First-principles data

Crystal & Symmetry & Theory & Result \\
\hline
trigonal BiSnCuAu & P3m1 & SevenNet-l3i5 (machine-learned potential) & unit cell volume 91.33 Å³; number of atoms in the cell 4 \\
Ba2CaWO6 & I4/m & r2SCAN & unit cell volume 298.3 Å³; number of formula units Z 2 \\
tetragonal PdHf2 & I4/mmm & r2SCAN & unit cell volume (6 atoms) 115.6 Å³; volume per atom 19.27 Å³ \\
tetragonal Mg5S2Se2Te & I4mm & PBEsol & unit cell volume 407.9 Å³; number of formula units Z 2; volume per atom 20.39 Å³ \\